DFT results

PdCuBr6 (space group C2/m) by HSE12 (remark: other calculations of this phase find no net moment) -> M_tot 1.00 μB per formula unit
Mn2CoGe (space group F-43m) by DFT (PBEsol) (remark: doubtful) -> M_tot 3.00 μB per formula unit
CdI2-type GeI2 (space group P-3m1) by r2SCAN+rVV10 -> M_tot 0.00 μB per formula unit
C2CuN2Se2 (space group C2/m) by r2SCAN+D3(BJ)-ATM (remark: another spin order may be lower) -> M_tot 0.74 μB per formula unit
NiC2O4 (space group P2_1/c) by DFT (LDA) -> M_tot 0.00 μB per formula unit
FeCo7 (space group Pmmm) by DFT (r2SCAN) -> M_tot 15.46 μB per formula unit
Cu3MnS4 (space group Pmn2_1) by DFT (r2SCAN) -> M_tot 2.02 μB per formula unit
VSe2 (space group P-3m1) by DFT (r2SCAN) (remark: not the ground state; doubtful) -> M_tot 1.02 μB per formula unit